Calculated properties

1. BiInS<sub>3</sub> [P2<sub>1</sub>/m], conduction-band electrons: r²SCAN + spin-orbit coupling (remark: The undoped crystal's own electrons and holes change the coefficient by 10 μV/K or more up to 10¹⁸ per cm³ at 900 K, and the second set's often at heavier doping and lower temperature too. Those values hang on the gap, and on giving electrons and holes the same relaxation time. r2SCAN usually makes a gap too narrow. HSE06 gives these bands a gap of 1.39 eV) Seebeck coefficient (1e+18 cm⁻³ doping, 600 K) -515 uV/K, Seebeck coefficient (1e+19 cm⁻³ doping, 600 K) -320 uV/K, Seebeck coefficient (1e+20 cm⁻³ doping, 600 K) -150 uV/K, Seebeck coefficient (1e+21 cm⁻³ doping, 600 K) -39 uV/K
2. Ba2CuO2Br [R-3m], electrons: HSE06 + spin-orbit coupling Seebeck coefficient (1e+18 cm⁻³ doping, 600 K) -689 uV/K, Seebeck coefficient (1e+19 cm⁻³ doping, 600 K) -490 uV/K, Seebeck coefficient (1e+20 cm⁻³ doping, 600 K) -295 uV/K, Seebeck coefficient (1e+21 cm⁻³ doping, 600 K) -118 uV/K
3. MoAl5 [P6322], holes: r²SCAN + spin-orbit coupling (remark: The undoped crystal's own electrons and holes change the coefficient by 10 μV/K or more up to 10²¹ per cm³ at 300 K, up to 10²¹ at 600 K and up to 10²¹ at 900 K, and the second set's often at heavier doping and lower temperature too. Those values, of which some even have their sign reversed, hang on the overlap, and on giving electrons and holes the same relaxation time. HSE06 gives these bands no gap) Seebeck coefficient (1e+18 cm⁻³ doping, 600 K) -1 uV/K, Seebeck coefficient (1e+19 cm⁻³ doping, 600 K) -1 uV/K, Seebeck coefficient (1e+20 cm⁻³ doping, 600 K) -1 uV/K, Seebeck coefficient (1e+21 cm⁻³ doping, 600 K) -2 uV/K
4. LiGaSi<sub>2</sub>O<sub>6</sub> clinopyroxene [C2/c], conduction-band electrons: HSE06 + spin-orbit coupling Seebeck coefficient (1e+18 cm⁻³ doping, 600 K) -480 uV/K, Seebeck coefficient (1e+19 cm⁻³ doping, 600 K) -286 uV/K, Seebeck coefficient (1e+20 cm⁻³ doping, 600 K) -115 uV/K